PbCa3Se4 in Pmmm by r2SCAN+U ΔSCF, scaled to measurement -> estimated energy of Ce³⁺'s lowest 4f-5d absorption 2.66 eV
MgPt12B4 in Im-3 by r2SCAN meta-GGA -> electrons per atom (filled shells, Pt 5d) 9.0, band centre from the Fermi level (filled shells, Pt 5d) -3.21 eV, electrons per atom (filled shells, B 2p) 2.6, band centre from the Fermi level (filled shells, B 2p) -5.56 eV
Ba3SrPtBi2 in Immm by r2SCAN shifted to the HSE06 gap + spin-orbit coupling -> refractive index at 589 nm (along a) 3.34, refractive index at 589 nm (along b) 3.30, refractive index at 589 nm (along c) 2.78
Bi2FeO5 in P-1 by r2SCAN+U+rVV10 -> energy of formation -1.37 eV per atom